compound	space group	system	functional	remark	result
FeCo2PtN	P4/mmm	-	rVV10	-	heat of formation -0.08 eV/atom
amorphous W41N33Al13Ir13	-	-	r2SCAN meta-GGA	a learned potential made the glass	harmonic specific heat at 100 K 0.103 J/(g K); harmonic specific heat at 150 K 0.136 J/(g K); harmonic specific heat at 200 K 0.159 J/(g K); harmonic specific heat at 250 K 0.176 J/(g K); harmonic specific heat at 300 K 0.188 J/(g K); harmonic specific heat at 400 K 0.203 J/(g K)
cubic perovskite barium metastannate	-	manganese atom occupying a tin lattice site (MnSn)	r2SCAN with HSE06 band edges	further charges may be stable	no. of unpaired electrons for defect charge 0 3
tetragonal SrMg₃₀FeO₃₂	P4/mmm	-	r2SCAN+U	-	energy above the hull (EAH) 49 meV per atom; density ρ 3.74 g/cm³
tetragonal ScHf₃Rh₁₂	P4/mmm	-	r2SCAN meta-GGA	-	elastic modulus c11 333 GPa; elastic modulus c12 178 GPa; elastic modulus c13 178 GPa; elastic modulus c33 331 GPa; elastic modulus c44 151 GPa; elastic modulus c66 152 GPa
orthorhombic Zr₂TaNbGe₂	Immm	-1.2% (001) biaxial strain	r2SCAN meta-GGA	-	E(ε) − E(0) 5.771 meV per atom; direction-averaged in-plane stress σip (positive for tension) -4.202 GPa
monoclinic Zn₃Mn₂Si₄O₁₄	C2/c	-	HSE06 hybrid DFT	-	calculated Eg 3.53 eV
cubic ScMgPdSn	F-43m	-	r2SCAN meta-GGA	-	elastic modulus c11 87.8 GPa; elastic modulus c12 83.8 GPa; elastic modulus c44 42.8 GPa